Simulation summary

Calculations on NiGa/GaN(10-10) with r2SCAN with HSE06 band edges (remark: this method failed its lab check) yield an n-type barrier height of 1.06 eV and a p-type barrier height of 2.10 eV.

Calculations on 1L ZrS2 supported on ZrSiSe with r2SCAN+rVV10 with HSE06 band edges (remark: this method failed a lab check: a barrier's change between two contacts, against spectra) yield an n-type barrier height of 0.276 eV and a p-type barrier height of 1.711 eV.

Calculations on cubic NdS(100) on a rhombohedral NaYS2(10-14) substrate with r2SCAN+rVV10 with HSE06 band edges (remark: this method failed a lab check: a barrier's change between two metals on one substrate; 4f levels left out) yield an n-type barrier height of 0.233 eV and a p-type barrier height of 2.95 eV.

With r2SCAN+rVV10 with HSE06 band edges, we obtain for hexagonal NbB2(0001) on an orthorhombic BaTiO3(010) substrate (remark: this method failed a lab check: a barrier's change between two metals on one substrate) an n-type barrier height of 0.16 eV and a p-type barrier height of 3.36 eV.

Calculations on ZrGe/diamond(001) with r2SCAN with HSE06 band edges (remark: this method failed its lab check) yield an n-type barrier height of 3.77 eV and a p-type barrier height of 1.52 eV.

With r2SCAN+rVV10 with HSE06 band edges, we obtain for I4/mcm Zr2Ni(101) on P63/mmc MoS2(0001) (remark: this method failed a lab check: a barrier's change between two metals on one substrate) an n-type barrier height of 0.615 eV and a p-type barrier height of 0.831 eV.

With r2SCAN+rVV10 with HSE06 band edges, we obtain for monolayer MoS2 on Sb(0001) (remark: this method failed a lab check: a barrier's change between two contacts, against spectra) an n-type barrier height of 0.201 eV and a p-type barrier height of 1.88 eV.

With r2SCAN+rVV10 with HSE06 band edges, we obtain for cubic LaS(100) on a tetragonal MgSiAs2(001) substrate (remark: this method failed a lab check: a barrier's change between two metals on one substrate) an n-type barrier height of 1.18 eV and a p-type barrier height of 0.58 eV.